When Ta₂NbRh₉ in P4/mmm, No. 123 is calculated with DFT (r2SCAN), the ε1 at 633 nm is 16 and the ε2 at 633 nm is 47.
When a Fe atom occupying a Cd lattice site (FeCd) in chalcopyrite cadmium silicon arsenide (site fraction 1/8) is calculated with DFT (r2SCAN), the calculated max. energy gap near EF is 0.671 eV and the calculated E_LUMO − E_HOMO is 0.671 eV. Measurements on undoped CdSiAs2 (chalcopyrite, I-42d) find a band gap of 1.6 eV (298 K).
We ran r2SCAN+rVV10 on C18H12CuIN6S2 in P-1 and found that its G is 4.8 GPa, its elastic modulus is 12.7 GPa, its Poisson's ratio is 0.33, its crystal density is 1.93 g/cm³, its incompressibility K is 9.6 GPa and its elastic anisotropy index Aᵁ is 4.7.
We ran hybrid DFT (HSE06) on TiS₂I₂ in C2/m, No. 12 and found that its calculated Eg^dir is 1.71 eV, its calculated E_gap with SO coupling is 1.30 eV and its calculated Eg^dir (with SOC) is 1.42 eV.
We ran DFT (r2SCAN) on Y₂Co₂Ag in P4/mbm, No. 127 and found that its electric field gradient Vzz at Ag is 11.3 ×10²¹ V/m² and its electric field gradient asymmetry η at the silver nucleus is 0.00.
We ran DFT (r2SCAN) on LaYIr₂Ga₄ in Amm2, No. 38 and found that its ε1 at 633 nm is 1.8 and its ε2 at 633 nm is 20.
When ordered ZnS₀.₆Te₀.₄ in Imm2, No. 44 is calculated with Stillinger-Weber (force field), the softest optical mode frequency at q = 0 (negative if unstable) is 69.85 1/cm.
We ran r2SCAN+rVV10 on C4H6CaN6O8P2 in P21/c and found that its electric field gradient Vzz at Ca is -1.99 ×10²¹ V/m², its electric field gradient asymmetry η at the calcium nucleus is 0.94, its Ca quadrupolar coupling constant CQ (absolute value) is 1.96 MHz, its frequency of the uppermost Ca NQR line is 0.380 MHz, its electric field gradient Vzz at P is -5.58 ×10²¹ V/m² and its electric field gradient asymmetry η at the phosphorus nucleus is 0.75.
When RbAm₂SbS₈ in Cm, No. 8 is calculated with r2SCAN+rVV10, the Sb quadrupolar coupling constant CQ (absolute value) is 235 MHz and the frequency of the uppermost Sb NQR line is 65.4 MHz.
We ran r2SCAN+rVV10 on La₄AsP₂O in Cmcm, No. 63 and found that its imaginary part of the interband dielectric function at 3 eV is 7.5 and its imaginary part of the interband dielectric function at 5 eV is 6.4.
When LaSn2 in Cmmm is calculated with DFT (r2SCAN), the ħω_p (intraband, unscreened) is 4.14 eV, the lowest of the three principal unscreened plasma energies is 3.34 eV, the lowest plasmon energy ħω_pl is 13.23 eV, the plasmonic FOM (−Re ε/Im ε) at 633 nm is 0.20, the solar absorptance at zero transmittance is 40 % and the light transmittance τv of a 10 nm layer is 28 %.
We ran DFT (r2SCAN) on ScZrRhZn in P4mm, No. 99 and found that its average Bader volume per Sc atom is 11.1 Å³, its average Bader volume per Zr atom is 14.9 Å³, its average Bader volume per Rh atom is 23.9 Å³ and its average Bader volume per Zn atom is 21.0 Å³.
When Si substituting for N (site 1 of 7) in Al8N7P in Cm (1 in 14) is calculated with DFT (r2SCAN), the unit cell dimension a is 21.63 angstrom, the b is 3.249 angstrom, the c-axis lattice parameter is 5.698 angstrom, the mean distance between the dopant and its 4 nearest neighbours is 2.250 angstrom and the ΔV_atom/V_atom is 4.955 %.
When Y₂Sc₂Ga₂O in I4/mmm, No. 139 is calculated with DFT (r2SCAN), the product of resistivity and electron mean free path along the least favourable axis is 91.2 ×10⁻¹⁶ Ω m².
We ran r2SCAN+D3(BJ) on a 2D slab of gallium sesquisulfide in Cmc2₁, No. 36 (layer number N = 1) and found that its energy of cleavage is 0.3 J m-2.
When CaLa₂Te₄ in I4̄2d, No. 122 is calculated with r2SCAN+rVV10, the crystal density is 6.13 g/cm³, the formation energy with respect to competing phases is 19 meV/atom and the cohesive energy per atom is 4.83 eV per atom.
We ran PET-OMat-S (machine-learned potential) on Ni₃AuAl₂ in P6/mmm, No. 191 and found that its V/N is 15 Å³ per atom.
When La3Rh2Cu2Ge2Si2 in Immm is calculated with DFT (r2SCAN), the 450 nm reflectance is 40 %, the 550 nm reflectance is 42 %, the 633 nm reflectance is 47 % and the 650 nm reflectance is 48 %.
When Fr2EuAgBr6 in Fm-3m is calculated with r2SCAN+rVV10, the nearest-neighbour Ag–Br distance is 2.78 angstrom, the nearest-neighbour Eu–Br distance is 2.85 angstrom and the nearest-neighbour Fr–Br distance is 3.98 angstrom.
When CsK₂Te₂ in P2₁/m, No. 11 is calculated with r2SCAN+rVV10, the N(EF) is 0.049 per eV per atom.
We ran DFT (r2SCAN) on Ca₃Ir₄Ge₁₃ in Pm3̄n, No. 223 and found that its B is 107 GPa.
We ran hybrid DFT (HSE06) on YTaN₂ in P6₃/mmc, No. 194 (remark: without LO-TO splitting) and found that its highest Γ-point phonon frequency is 692 1/cm.
When a-Ta₀.₈Ga₀.₂O₂.₃ on 4H-SiC is calculated with r2SCAN with hybrid band edges (remark: a learned potential made the glass), the hole barrier height is 2.208 eV.
When Ca₄Al₃Sn in Pmm2, No. 25 is calculated with DFT (r2SCAN), the elastic modulus c44 is 18.5 GPa, the elastic modulus c55 is 27.9 GPa and the elastic modulus c66 is 35.0 GPa.
When BaNb₂V₂O₁₁ in R3̄m, No. 166 is calculated with DFT (r2SCAN), the E_f is -2.9 eV per atom.
When BaGd₂O₄ in Fd3̄m, No. 227 is calculated with DFT (r2SCAN), the nearest-neighbour Gd–O distance is 2.34 angstrom and the nearest-neighbour Ba–O distance is 2.53 angstrom.
When Zn₂SnGe₂O₈ in C2/m, No. 12 is calculated with DFT (PBEsol), the effective mass of electrons is 0.24 mₑ.
When ScTeSe in Cmcm, No. 63 is calculated with r2SCAN+rVV10, the 450 nm reflectance is 34 %, the 550 nm reflectance is 37 %, the 633 nm reflectance is 35 % and the 650 nm reflectance is 34 %.
When La₂Zn₃Al₅ in P4̄m2, No. 115 is calculated with DFT (r2SCAN), the imaginary part of the interband dielectric function at 0.5 eV is 77, the imaginary part of the interband dielectric function at 0.75 eV is 66, the imaginary part of the interband dielectric function at 1 eV is 48, the imaginary part of the interband dielectric function at 1.25 eV is 39, the imaginary part of the interband dielectric function at 1.5 eV is 39 and the imaginary part of the interband dielectric function at 2 eV is 27.
We ran r2SCAN+rVV10 with HSE06 band edges on I vacancy in ReI3 in P21/m (site 4f at 0.15 0.59 0.98) (remark: further charges may be stable) and found that its zero-phonon line (ZPL) for hole capture at q = 0 is 0.71 eV, its Franck–Condon shift for hole capture at charge 0 is 0.21 eV, its mean phonon energy ħω for hole capture at q = 0 is 14 meV and its photoluminescence peak energy for radiative recombination of a valence-band hole with the defect in charge state 0 is 0.50 eV.
When FeRhIr₂ in I4/mmm, No. 139 is calculated with DFT (r2SCAN), the μ0M is 0.75 T and the spin polarization P at the Fermi energy is -16 %.
When ZrIr₅P in P4/mmm, No. 123 is calculated with DFT (r2SCAN), the imaginary part of the interband dielectric function at 3 eV is 24 and the imaginary part of the interband dielectric function at 5 eV is 13.